Calculated properties

Formula, Symmetry, System, Theory, Remark, Result
4H-silicon carbide, -, interstitial F, HSE06 hybrid DFT, -, net spin moment (charge +1) 0 μB; net spin moment (charge -1) 0 μB
ordered Hf₀.₅Zr₀.₅O₂, "Pc, no. 7", "W replacing Hf adjacent to interstitial H, ordered alloy phase", HSE06 hybrid DFT, some electrons of W_Hf–H_i(-3) may be the host's own, net spin moment (charge -3) 0 μB
β-gallium(III) oxide, "C2/m, no. 12", Ti replacing Ga adjacent to Zr replacing Ga, HSE06 hybrid DFT, -, net spin moment (charge +2) 0 μB; net spin moment (charge +1) 1 μB